r2SCAN+SOC predicts that negative charge carriers (e⁻) in monoclinic LaO24Y15 in C2, monoclinic has a largest ratio of power factor to scattering time at 300 K of 3.0 ×10¹⁰ W/(m K² s), a largest ratio of power factor to scattering time at 600 K of 7.7 ×10¹⁰ W/(m K² s) and a largest ratio of power factor to scattering time at 900 K of 11 ×10¹⁰ W/(m K² s). r2SCAN+rVV10 gives rhombohedral P2S6Sn in R3, rhombohedral (at 300 K) a frequency below which phonons contribute 50% of κL in 100 nm grains of 53 1/cm and a frequency below which phonons contribute 90% of κL in 100 nm grains of 95 1/cm. GW (G0W0 from r2SCAN) predicts that BeO in P42/mnm (+2% biaxial strain in the (110) plane) has a calculated band-gap energy of 9.95 eV. Measurements on unstrained BeO (adamantine) find a band gap of 10.5 eV (300 K). HSE06 hybrid DFT predicts that a random alloy of Ga1.5Sb0.5O3 in C2/m (remark: The cell didn't keep the structure that is given, since its atoms moved up to 1.4 Å from their sites, so its values are those of a distorted form) has a calculated electronic band gap Eg with SOC included of 2.86 eV. r2SCAN meta-GGA gives tetragonal As2CdCs2Mg in P-4m2, tetragonal a formation energy per atom of -0.70 eV atom⁻¹. r2SCAN meta-GGA predicts that cubic BaPbO3 in Pm-3m has a plasma energy ħω_p of 1.38 eV, an RMS Fermi velocity of 3.11 ×10⁵ m/s and a bulk resistivity × electron mean free path of 117 ×10⁻¹⁶ Ω m². r2SCAN meta-GGA gives the (111) facet of orthorhombic CaCuO2 in Cmmm, orthorhombic (top layer O, then CaCu, O and CaCu, from the bulk band edges) a surface electron affinity χ of 3.82 eV. HSE06 hybrid DFT predicts that Zn2SeTe in P3m1 (at 0.5 GPa) has a volume per atom of 25.8 Å³ per atom. r2SCAN+U gives tetragonal CoMg30O32Ti in P4/mmm, tetragonal a mean Bader charge on magnesium atoms of 1.74 e, a mean Bader charge on cobalt atoms of 0.72 e, a mean Bader charge on titanium atoms of 1.97 e and a mean Bader charge on oxygen atoms of -1.72 e. r2SCAN+rVV10 gives triclinic C20H28N6O6 in P-1, triclinic a volume per atom of 8.4 Å³ per atom. r2SCAN meta-GGA predicts that TmHg3 in P63/mmc has an ε″ (interband, 3 eV) of 9.3 and an ε″ (interband, 5 eV) of 5.3. r2SCAN+SOC gives p-type conduction in monoclinic AgAuO2 in P21/c, monoclinic (remark: The undoped crystal's own electrons and holes change the coefficient by 10 μV/K or more up to 10¹⁹ per cm³ at 900 K, and the second set's often at heavier doping and lower temperature too. Those values, of which some even have their sign reversed, hang on the gap, and on giving electrons and holes the same relaxation time. r2SCAN usually makes a gap too narrow. HSE06 gives these bands a gap of 1.85 eV) a Seebeck coefficient α for a doping density of 1e+18/cm³ at 900 K of -20 μV K⁻¹, a Seebeck coefficient α for a doping density of 1e+19/cm³ at 900 K of 492 μV K⁻¹, a Seebeck coefficient α for a doping density of 1e+20/cm³ at 900 K of 364 μV K⁻¹ and a Seebeck coefficient α for a doping density of 1e+21/cm³ at 900 K of 193 μV K⁻¹.